AMSET (r2SCAN's bands fitted to HSE06's, with spin-orbit coupling) run on MoSe2 in P63/mmc finished: Seebeck coefficient calculated with AMSET at room temperature and a hole concentration of 10¹⁹ cm⁻³ = 309 μV K⁻¹, intrinsic hole–polar-phonon scattering rate at room temperature = 1.9 per ps